formula; symmetry; theory; remark; result
SnZn3O4; C2/m; DFT (r2SCAN); -; unit cell volume (16 atoms) 189.8 Å³
α-silver gallate; R-3m; DFT (PBEsol); -; "volume of the unit cell (hexagonal axes) 143.3 Å³; number of formula units Z 3"
W3TeSe5; Cmc21; r2SCAN+rVV10; -; unit cell volume (Z = 4) 776.9 Å³
MgCd2WN4; I-42m; DFT (r2SCAN); -; unit cell volume (16 atoms) 232.5 Å³
FeNi3; I4/mmm; hybrid DFT (HSE06); -; unit cell volume (8 atoms) 89.94 Å³
GeSnSSe; R3m; PET-MAD-S 1.6 (machine-learned potential); doubtful: it relaxed to a cell whose proportions differ from the given one's by over 8%; "unit cell volume (hexagonal axes) 300.3 Å³; number of formula units Z 3"
cupric sulfate; F-43m; DFT (PBE); -; volume of the conventional unit cell (24 atoms) 493.9 Å³
ScMnNi4; F-43m; DFT (r2SCAN); -; "volume of the unit cell (24 atoms) 304.3 Å³; volume per atom 12.68 Å³"
Y6AsBi2Sb3; C2; SevenNet-l3i5 (machine-learned potential); -; "unit cell volume 714.6 Å³; number of formula units Z 2"
NaLi2C3; Imm2; DFT (r2SCAN); -; unit-cell volume (Z = 4) 346.5 Å³
Ta2Ru3IrCo2; Pmm2; DFT (PBEsol); -; volume of the conventional unit cell (Z = 1) 108.2 Å³
TaV5W6; Immm; SevenNet-l3i5 (machine-learned potential); -; "cell volume 361.5 Å³; number of formula units Z 2; volume per atom 15.06 Å³"